Simulation summary

compound; symmetry; case; method; remark; result
CaFNSr; No. 160; H_i defect; r²SCAN with HSE06 band edges; further charges may be stable; "transition level above valence band (+1/-1) 1.86 eV; transition level below conduction band (+1/-1) 0.99 eV"
Al2La3O7; No. 139; -; r2SCAN; -; "permittivity at 633 nm (ε1) 2.4; permittivity at 633 nm (ε2) 2.3"
Ag3In(PO4)2; C2/m; neutral Ag vacancy, site 4i at 0.34 0 0.83, Ag-rich; r2SCAN; Another defect let the crystal relax to a form that is 3 meV per atom lower, so the crystal is unstable at 0 K; "unrelaxed formation energy 1.14 eV; change of net moment 0.9 μB"
Ag2AsS4Sn; No. 1; -; r2SCAN; -; "permittivity at 633 nm (ε1) 12; permittivity at 633 nm (ε2) 5.2"
C16H6O8Pb2; C2/m; O vacancy, site 8j at 0.12 0.13 0.33, in equilibrium with the phases into which the crystal would decompose; r²SCAN+rVV10 with HSE06 band edges; -; formation energy with Fermi level in mid gap 2.21 eV
Mg5Zr; No. 123; -; r2SCAN; -; "plasma frequency 4.76 eV; rms Fermi velocity 6.78 ×10⁵ m/s; resistivity times mean free path 15.5 ×10⁻¹⁶ Ω m²; lowest plasma frequency 3.65 eV; highest plasma frequency 5.22 eV; resistivity times mean free path along best axis 13.2 ×10⁻¹⁶ Ω m²"
LaRh2GeP; P4/nmm; -; r2SCAN; -; "reflectance (450 nm) 43 %; reflectance (550 nm) 42 %; reflectance (633 nm) 48 %; reflectance (650 nm) 50 %"
Fe6AlSi; P4/mmm; -; r2SCAN; -; "states at the Fermi level per eV per atom of its element (Fe 3d) 0.42; states at the Fermi level per eV per atom of its element (Al 3p) 0.29; states at the Fermi level per eV per atom of its element (Si 3p) 0.38"
CrNi5As; P4/mmm; -; r2SCAN; -; density 8.33 g/cm³
CdGa3VZn2; No. 12; -; LDA; -; elastic Debye temperature 384.1 K
trigonal hafnium molybdate; No. 163; Mo_Hf defect, 2b site (0, 0, 0); r²SCAN+rVV10 with HSE06 band edges; -; "zero phonon line (electron capture at charge +2) 2.36 eV; relaxation energy (electron capture at charge +2) 0.60 eV; mean phonon energy (electron capture at charge +2) 93 meV; lower bound on the Huang Rhys factor (electron capture at charge +2) 6.5; classical barrier to nonradiative capture (electron capture at charge +2) 1.28 eV; emission peak if radiative (electron capture at charge +2) 1.76 eV"
barium aluminate (BaAl2O4); No. 40; -; r2SCAN; -; highest polar longitudinal frequency 958 cm-1
KRb2S4Sb; No. 121; -; r²SCAN+rVV10; -; "energy above hull 17 meV/atom; cohesive energy 3.28 eV/atom; density 3.15 g/cm³; formation energy with spin-orbit coupling -1.065 eV/atom"
AgTe2Y; No. 113; I_Te defect, under the most favorable growth conditions for the defect; r²SCAN+rVV10 with HSE06 band edges; -; formation energy with Fermi level in mid gap 1.09 eV
As2FeHf2; No. 194; -; r2SCAN; -; sizes of spin moments (with spin-orbit coupling, Fe) 1.53 μB
Br2I2S3W2; No. 1; -; r²SCAN+rVV10; -; volume 29.4 Å³/atom